First-principles data

monoclinic Mg2Pd4Pt3 (space group C2/m, monoclinic) | DFT (r2SCAN) | optical dielectric constant (real part, 633 nm) -7.9 | imaginary part of the dielectric function at 633 nm 26
monoclinic PdPtIn (space group P2_1/m, monoclinic) | DFT (r2SCAN) | spectral reflectance R(λ) at 450 nm 48 % | spectral reflectance R(λ) at 550 nm 55 % | spectral reflectance R(λ) at 633 nm 59 % | spectral reflectance R(λ) at 650 nm 60 %